Compound; Symmetry; Theory; 3d orbital population per Ti atom (occupied states); Centroid of the occupied Ti 3d PDOS (EF = 0) [eV]; 4d orbital population per Nb atom (occupied states); Centroid of the occupied Nb 4d PDOS (EF = 0) [eV]; 3d orbital population per Mn atom (occupied states); Centroid of the occupied Mn 3d PDOS (EF = 0) [eV]
TiNbMn2; P4/mmm, no. 123; r²SCAN; 2.9; -1.75; 4.4; -2.51; 6.0; -1.61